{"formula": "Zr2TiPt3GeSi2", "sg": "Imm2", "xc": "DFT-r2SCAN", "unit cell volume (18 atoms) [Å³]": 332.5}
{"formula": "Sc2Fe2Co15", "sg": "R-3m", "xc": "DFT-r2SCAN", "unit cell volume (hexagonal axes) [Å³]": 694.8, "number of atoms in the cell": 57}
{"formula": "PbYbF7", "sg": "P21", "xc": "DFT-r2SCAN", "unit cell volume [Å³]": 270.5, "number of atoms in the cell": 18}
{"formula": "NiPt5Co2", "sg": "I4/mmm", "xc": "DFT-HSE06", "unit cell volume (16 atoms) [Å³]": 227.9}
{"formula": "Laves phase KBi2", "xc": "DFT (LDA)", "unit cell volume [Å³]": 831.6, "number of atoms in the cell": 24}
{"formula": "SrRuTeO6", "sg": "P-31m", "xc": "DFT-PBEsol", "unit cell volume (Z = 2) [Å³]": 258.8}
{"formula": "BiCd2O2(AsO4)", "sg": "Cmc21", "xc": "DFT-r2SCAN", "unit cell volume [Å³]": 566.4, "number of atoms in the cell": 40, "volume per atom [Å³]": 14.16}
{"formula": "ZnAlAsSe", "sg": "R3m", "xc": "BEEF-vdW", "unit cell volume (hexagonal axes) [Å³]": 286.4, "number of formula units Z": 3}
{"formula": "YRuAl", "sg": "P-6m2", "xc": "DFT (LDA)", "unit cell volume [Å³]": 56.03, "number of formula units Z": 1, "volume per atom [Å³]": 18.68}
{"formula": "SrFeCoSi2", "sg": "I-4m2", "xc": "DFT-r2SCAN", "unit cell volume [Å³]": 167.3, "number of atoms in the cell": 10}
{"formula": "BaAu2O4", "sg": "I41/a", "xc": "DFT-r2SCAN", "unit cell volume (28 atoms) [Å³]": 430.4}
{"formula": "PbHfO3", "sg": "P4mm", "xc": "DFT-r2SCAN", "remark": "doubtful", "unit cell volume [Å³]": 70.69, "number of formula units Z": 1}
{"formula": "ScIrRh2", "sg": "P4/mmm", "xc": "MACE-MPA-0 (machine-learned potential)", "unit cell volume [Å³]": 61.17, "number of atoms in the cell": 4, "volume per atom [Å³]": 15.29}
{"formula": "TaWMo", "sg": "Fmm2", "xc": "DFT-PBEsol", "unit cell volume [Å³]": 193.6, "number of atoms in the cell": 12, "volume per atom [Å³]": 16.13}
{"formula": "TlAgSe", "sg": "Pnma", "xc": "HSE06+D3", "unit cell volume [Å³]": 278.6, "number of formula units Z": 4, "volume per atom [Å³]": 23.22}
{"formula": "TaSiN3", "sg": "Pc", "xc": "DFT-r2SCAN", "unit cell volume [Å³]": 352.8, "number of atoms in the cell": 30, "volume per atom [Å³]": 11.76}